First-principles data

HSE06 + SOC gives electron carriers in monoclinic Ge<sub>4</sub>SeS<sub>3</sub> (space group Pm, monoclinic) a Seebeck coefficient at 300 K (doping 1e+18 per cm³) of -469 μV/K, a Seebeck coefficient at 300 K (doping 1e+19 per cm³) of -271 μV/K, a Seebeck coefficient at 300 K (doping 1e+20 per cm³) of -83 μV/K and a Seebeck coefficient at 300 K (doping 1e+21 per cm³) of -33 μV/K.
PBEsol predicts that rhombohedral PbTaNbV<sub>2</sub>O<sub>11</sub> (space group R3m, rhombohedral) has a hole mass (harmonic mean over directions) of 1.837 m_e and a median energy of the optical transitions of 5.643 eV.
r2SCAN predicts that monoclinic Pt<sub>4</sub>Ag<sub>3</sub> (space group Cm, monoclinic) has a calculated band gap of 0.00 eV.
r2SCAN0 predicts that rhombohedral SrPd<sub>7</sub>ClF<sub>15</sub> (space group R3, rhombohedral) has a magnetic moment of 0.08 μB/atom.
r2SCAN + SOC gives BaAg2SnSe2S2 (space group C2) (remark: The undoped crystal's own electrons and holes change the coefficient by 10 μV/K or more up to 10¹⁸ per cm³ at 900 K, and the second set's often at heavier doping and lower temperature too. Those values hang on the gap, and on giving electrons and holes the same relaxation time. r2SCAN usually makes a gap too narrow. HSE06 gives these bands a gap of 1.14 eV) a undoped Seebeck coefficient (best conducting, 300 K) of -281 μV/K, a undoped Seebeck coefficient (best conducting, 600 K) of -148 μV/K, a undoped Seebeck coefficient (best conducting, 900 K) of -79 μV/K, a undoped Seebeck coefficient (second, 300 K) of -71 μV/K, a undoped Seebeck coefficient (second, 600 K) of -7 μV/K and a undoped Seebeck coefficient (second, 900 K) of 37 μV/K.
r2SCAN+rVV10 gives C10H20MgO12 (space group P-1) an electron density of states mass of 3.4 m_e, an effective density of conduction states at 300 K of 1.6e+20 per cm³, a distance to the next conduction band of 0.74 eV, a hole mass of 6.2 m_e, a hole density of states mass of 5.9 m_e and an effective density of valence states at 300 K of 3.6e+20 per cm³.
r2SCAN predicts that hexagonal La<sub>3</sub>Pt<sub>2</sub>ZnIn<sub>3</sub> (space group P-62m, hexagonal) has a mean Bader charge (La) of 1.48 e, a mean Bader charge (Pt) of -1.61 e, a mean Bader charge (Zn) of -0.53 e and a mean Bader charge (In) of -0.23 e.
r2SCAN+rVV10 predicts that orthorhombic BaLa<sub>7</sub>As<sub>6</sub>S<sub>2</sub> (space group Pmmm, orthorhombic) has a bulk modulus of 69 GPa.
r2SCAN+U predicts that CsK2Mn3(P2O7)2Cl (space group P2/c) has a nearest neighbours (P–O) of 1.50 Å, a nearest neighbours (Mn–O) of 2.06 Å, a nearest neighbours (Mn–Cl) of 2.68 Å, a nearest neighbours (K–O) of 2.70 Å and a nearest neighbours (Cs–O) of 3.20 Å.
r2SCAN gives iridium-193 Mössbauer spectra of tetragonal YIrAl<sub>5</sub> (space group P4/mmm, tetragonal) an isomer shift against Ir metal (Ir) of 0.67 mm/s.
r2SCAN predicts that orthorhombic La<sub>3</sub>InS<sub>6</sub> (space group P2<sub>1</sub>2<sub>1</sub>2, orthorhombic) has a formation energy of -2.09 eV/atom.
HSEsol predicts that monoclinic SrSbO<sub>2</sub>Cl (010) (space group P2<sub>1</sub>/m, monoclinic) (6.2 Å slab) (remark: doubtful: it includes the strain energy of another functional's geometry) has a surface energy of 0.48 J/m2.
r2SCAN + SOC predicts that electron carriers in monoclinic B<sub>4</sub>C (space group Cm, monoclinic) has a Seebeck coefficient at 300 K (doping 1e+18 per cm³) of -598 μV/K, a Seebeck coefficient at 300 K (doping 1e+19 per cm³) of -400 μV/K, a Seebeck coefficient at 300 K (doping 1e+20 per cm³) of -212 μV/K and a Seebeck coefficient at 300 K (doping 1e+21 per cm³) of -73 μV/K.
r2SCAN gives tetragonal Ca<sub>2</sub>Pd<sub>6</sub>As<sub>2</sub>P<sub>3</sub> (space group I4/mmm, tetragonal) a field gradient Vzz (Ca) of -0.31 ×10²¹ V/m², a field gradient's asymmetry (Ca) of 0.00, a quadrupole coupling size (Ca) of 0.306 MHz, a highest NQR line (Ca) of 0.065 MHz, a field gradient Vzz (As) of 10.5 ×10²¹ V/m² and a field gradient's asymmetry (As) of 0.00.
PBEsol gives monoclinic Mg<sub>2</sub>CdHgSe<sub>4</sub> (space group Pm, monoclinic) (+0.5% equibiaxial strain in (100)) a lowest optical phonon at the zone centre (negative if imaginary) of 21.26 cm⁻¹.
r2SCAN predicts that La2PdAu3Ge4 (space group P4mm) has a shear modulus of 35.1 GPa, a Young's modulus of 94.8 GPa, a Poisson ratio of 0.35, a density of 10.2 g/cm³, a hydrostatic bulk modulus of 106 GPa and a universal anisotropy index of 0.15.
r2SCAN gives Sm2Mn3Cu9P7 (space group P-6) a states at the Fermi level per eV per atom of its element (Sm 5d) of 0.15, a states at the Fermi level per eV per atom of its element (Mn 3d) of 0.12, a states at the Fermi level per eV per atom of its element (Cu 3d) of 0.035 and a states at the Fermi level per eV per atom of its element (P 3p) of 0.094.
r2SCAN predicts that tetragonal CoPt (101) (space group P4/nmm, tetragonal) (10.0 Å slab) has a surface energy of 2.01 J/m2.
r2SCAN+rVV10 gives Y3SnSe2 (space group C2/c) an absorption of a small sphere in water (400 to 700 nm) of 16 μm²/μm³ and an absorption of a small sphere in water (700 to 1350 nm) of 12 μm²/μm³.
HSE06 gives TlErSe2 (space group R-3m) a undoped conductivity over relaxation time (900 K) of 0.00037 ×10¹⁸ per Ω m s.
Boltzmann equation in r2SCAN+rVV10 predicts that hexagonal KZnAs (space group P6<sub>3</sub>/mmc, hexagonal) has a share of the lattice thermal conductivity that is tunnelling between modes at 300 K by the Boltzmann equation in r2SCAN of 1.63 %, a ratio of the best direction's lattice thermal conductivity to the worst's at 300 K by the Boltzmann equation in r2SCAN of 3.56, a lattice thermal conductivity in its worst direction at 300 K by the Boltzmann equation in r2SCAN of 1.62 W/(m K), a mean width of the phonons, as a share of their frequency, at 300 K by the Boltzmann equation in r2SCAN of 2.13 % and a mean lattice thermal conductivity in r2SCAN with dispersion forces at 300 K of 4.39 W/(m K).
r2SCAN predicts that monoclinic La<sub>4</sub>Ni<sub>2</sub>GaGe<sub>4</sub> (space group C2/m, monoclinic) has an elastic constant (C44) of 41.7 GPa, an elastic constant (C55) of 26.3 GPa, an elastic constant (C66) of 55.8 GPa, an elastic constant (C15) of -4.0 GPa, an elastic constant (C25) of 10.5 GPa and an elastic constant (C35) of 10.2 GPa.
PET-OMAD-S (machine-learned potential) predicts that tetragonal InScB<sub>2</sub>N<sub>4</sub> (space group I-42m, tetragonal) has a formation energy of -0.53 eV/atom.
r2SCAN + SOC gives CrNi2Ir2 (space group Immm) an orbital moments (spins along c, Cr) of 0.072 μB and an orbital moments (spins along c, Ir) of 0.000 μB.